Calculated properties

Compound; Space group; Functional; Result
C16H19NO3S; P21; r2SCAN+rVV10; "N 2p orbital occupancy per atom 3.5; centre of gravity of the occupied N 2p states with respect to the top of the valence band -4.35 eV; S 3p orbital occupancy per atom 1.5; centre of gravity of the occupied S 3p states with respect to the top of the valence band -7.31 eV"
La3Rh4In2; C2/m, #12; r2SCAN meta-GGA; "La 5d orbital occupancy per atom 2.0; occupied La 5d band center relative to the Fermi level -2.25 eV; La 4f orbital occupancy per atom 0.2; occupied La 4f band center relative to the Fermi level -1.72 eV; Rh 4d orbital occupancy per atom 8.4; occupied Rh 4d band center relative to the Fermi level -2.15 eV"